With DFT-r2SCAN, we obtain for MoCrIr2 in P4/mmm a Mo 4d partial density of states at the Fermi level per eV per Mo atom of 0.74, a Cr 3d partial density of states at the Fermi level per eV per Cr atom of 0.69 and an Ir 5d partial density of states at the Fermi level per eV per Ir atom of 0.51.

With DFT (LDA), we obtain for CuAgCdGeS2Te2 in P1 a volume per atom of 24.0 Å3/atom.

Calculations on YVPt$_2$Sn$_2$ in Pmn2$_1$, orthorhombic with DFT-r2SCAN yield a shear modulus of 51.4 GPa, a modulus of elasticity of 136 GPa, a Poisson's ratio (μ) of 0.32, a density of 9.98 g/cm^3, a bulk modulus of elasticity of 125 GPa and a universal anisotropic index of 0.05.

With DFT-HSE06, we obtain for Li$_2$AlBSe$_4$ in I$\bar{4}$, tetragonal an E$_f$ of -0.92 eV/atom.

Calculations on KBe$_2$B$_2$O$_4$(BO$_3$) in Pmn2$_1$, orthorhombic with r2SCAN shifted to the HSE06 gap yield a real part of the refractive index for E ∥ a at 589 nm of 1.56, a refractive index n$_b$ at 589 nm of 1.55 and an index of refraction for c-polarized light (589 nm) of 1.52.

With DFT-r2SCAN, we obtain for Mg4BeSi5F30 in R-3 a shear modulus of 48 GPa and a modulus of elasticity of 103 GPa.

With PET-OMat-S (machine-learned potential), we obtain for KLaO$_2$ in R3m, rhombohedral a C11 of 148.5 GPa, a C12 of 48.73 GPa, a C13 of 14.38 GPa, a C33 of 97.51 GPa and a C44 of -6.10 GPa.

Calculations on Sr$_2$RhPd$_3$Ga$_4$ in P$\bar{4}$m2, tetragonal with DFT-r2SCAN yield an unscreened free-carrier plasma energy ħω_p of 4.27 eV, a smallest principal value of unscreened ħω_p of 3.64 eV, an energy of the lowest-lying plasmon of 12.31 eV, a plasmonic figure of merit −ε′/ε″ at 633 nm of 0.81, a total solar absorptance of an opaque surface of 31 % and a visible transmittance T$_{vis}$ at a film thickness of 10 nm of 35 %.

Calculations on an Al (111) coating on rhenium diboride-type ReB$_2$ (10$\bar{1}$0) with r2SCAN+rVV10 yield a W$_{sep}$ of 3.35 J m-2, a work of adhesion (capped at twice the metal surface energy) of 2.06 J m-2, a wetting angle of 0 deg and an equilibrium interfacial distance d$_0$ of 1.93 Å.

Calculations on Ba$_2$Sr$_2$In$_3$ in R$\bar{3}$m, rhombohedral with DFT-r2SCAN yield an elastic stiffness constant C$_{11}$ of 40.3 GPa, an elastic stiffness constant C$_{12}$ of 14.8 GPa, an elastic stiffness constant C$_{13}$ of 8.6 GPa, an elastic stiffness constant C$_{33}$ of 36.2 GPa, an elastic stiffness constant C$_{44}$ of 11.1 GPa and an elastic stiffness constant C$_{14}$ of -0.7 GPa.

With r2SCAN+U, we obtain for Ca$_2$HfMoO$_6$ in P2$_1$/c, monoclinic an averaged Ca self-IFC of 117 N/m, an averaged Hf self-IFC of 382 N/m, an averaged Mo self-IFC of 442 N/m and an averaged O self-IFC of 190 N/m.

Calculations on InHCl in I4/mmm with DFT (LDA) (remark: doubtful: it relaxed to a cell whose proportions differ from the given one's by over 8%) yield a volume per atom of 21.4 Å3/atom.

Calculations on WO$_3$ (001) on a NaI (100) substrate with r2SCAN+rVV10 with HSE06 band edges yield a valence-band edge of the film above that of the substrate of -2.22 eV and a conduction-band edge of the film above that of the substrate of -5.03 eV.

Calculations on Bi$_2$O$_2$Te (101) in I4/mmm, tetragonal (top layer a half layer of Te, then O) with DFT-r2SCAN yield a tensile surface stress τ averaged over in-plane directions of -1.0 N/m.

Calculations on InGaSe2S in Cmc21 with rev-vdW-DF2 yield a total magnetic moment per atom of 0.00 μ_B/atom.

With DFT-PBEsol, we obtain for Hf$_2$Nb$_2$N$_3$ in I4/mmm, tetragonal an E$_f$ of -1.47 eV/atom.

With r2SCAN+SOC, we obtain for Cu$_2$MgSiSe$_2$S$_2$ in Fmm2, orthorhombic a Seebeck coefficient at zero doping and 900 K with 1/τ(E) ∝ DOS(E) of -903 μV K⁻¹.

Calculations on Sr2Rh3PdBi4 in P-4m2 with r2SCAN+rVV10 yield a mean Bader atomic volume of strontium of 19.9 Å³, a mean Bader atomic volume of rhodium of 23.6 Å³, a mean Bader atomic volume of palladium of 22.6 Å³ and a mean Bader atomic volume of bismuth of 27.0 Å³.

With r2SCAN+U+rVV10 shifted to the HSE06 gap, we obtain for Ti2I2BrCl in Pmn21 a real part of the refractive index for E ∥ a at 589 nm of 2.16, a refractive index n$_b$ at 589 nm of 2.18 and an index of refraction for c-polarized light (589 nm) of 2.04.

With r2SCAN with HSE06 band edges, we obtain for a scandium self-interstitial (Sc$_\text{i}$) in zircon-type ScVO$_4$ (Δμ at the growth limit of lowest defect ΔH$_f$) (remark: further charges may be stable) a formation energy (charge +3, Fermi level at VBM) of -5.25 eV and a formation energy (charge +2, Fermi level at VBM) of -2.48 eV.

Calculations on Ti$_6$C$_3$N$_2$ in C2/m, monoclinic with DFT-r2SCAN yield a square root of the a-axis mean-square displacement of N at 298 K of 0.059 Å, an rms displacement u$_{rms}$ of N along [010] at T = 298 K of 0.059 Å and a square root of the c-axis mean-square displacement (MSD) of N at 298 K of 0.055 Å.

With DFT-r2SCAN, we obtain for α-PdSn$_2$ (001) (top layer a half layer of Pd, then 2 Sn) an avg. surface energy γ$_s$ of 0.80 J m-2 and a mean tensile surface stress averaged over in-plane directions of 0.8 N/m.

Calculations on InGa3AsBi3 in R3m (on the lattice of InGa3AsSb3) with DFT-PBEsol yield a lowest optical phonon frequency at Γ (imaginary shown as negative) of 11.65 cm⁻¹.

With DFT-r2SCAN, we obtain for Ni$_{12}$AlSi$_3$ in P4/mmm, tetragonal (+4.5% uniaxial strain parallel to [001]) a lattice parameter a of 3.430 Å, a lattice constant c of 14.55 Å, a density of 7.912 g/cm^3, a mean NN distance of 2.426 Å, a min. Al–1NN distance of 2.425 Å and a longest center-to-vertex distance in the Al coordination polyhedron of 2.551 Å.

Calculations on CdIn$_2$Zr$_2$S$_8$ in Imm2, orthorhombic with DFT-HSE06 yield a theoretical E$_g$^dir of 2.11 eV.

Calculations on Cs$_3$LaNp$_2$Se$_6$ in C2/m, monoclinic with r2SCAN+rVV10 yield a nearest-neighbour Np–Se distance of 2.97 Å, a nearest-neighbour La–Se distance of 3.02 Å and a nearest-neighbour Cs–Se distance of 3.58 Å.

Calculations on the (10-1) surface of Li3Ni4SbO8 in C2/m with r2SCAN+rVV10 (remark: a learned potential puts a cut that couldn't be used 0.60 J/m² lower) yield a CBM depth below vacuum (semi-local functional) of 3.27 eV and a surface semi-local DFT ionization potential (IP) of 4.92 eV.

Calculations on La$_3$Mg$_3$Pt$_2$Cu in P$\bar{6}$2m, hexagonal with DFT-r2SCAN yield a free-carrier plasma frequency of 3.5 eV, an rms Fermi velocity of 0.41 ×10⁶ m/s, a density of states at the Fermi level for both spins of 0.67 per eV per atom, a total e–ph coupling constant of 0.48, a transport electron-phonon coupling constant of 0.48 and a median phonon energy weighted by α_tr²F(ω)/ω of 9.6 meV.

Calculations on Y$_2$CrZnAs$_2$O$_2$ in P$\bar{4}$m2, tetragonal with DFT-r2SCAN yield a Zn-site V$_{zz}$ of 1.64 ×10²¹ V/m², an EFG asymmetry parameter η at the Zn site of 0.00, a magnitude of the Zn quadrupole coupling constant of 4.82 MHz, a highest-frequency Zn NQR line of 1.45 MHz, an As-site V$_{zz}$ of 5.84 ×10²¹ V/m² and an EFG asymmetry parameter η at the As site of 0.00.

With DFT-PBEsol, we obtain for Heusler InMnAu$_2$ a DOS within ~0.2 eV of E$_F$ of 0.409 states/eV per atom, an average v$_F$ of 8.121 10⁵ m/s, a spin polarisation of the electronic states near the Fermi level of -29.12 % and a maximum spin magnetic moment on a single atom of 3.828 μ_B.

Calculations on PbSTe in P6$_3$mc, hexagonal with HSEsol (remark: doubtful) yield a DOS within ~0.2 eV of E$_F$ of 0.801 states/eV per atom.

Calculations on CaCuPuSe3 in Cmcm with DFT-r2SCAN yield a nearest-neighbour Cu–Se distance of 2.43 Å, a nearest-neighbour Pu–Se distance of 2.90 Å and a nearest-neighbour Ca–Se distance of 3.01 Å.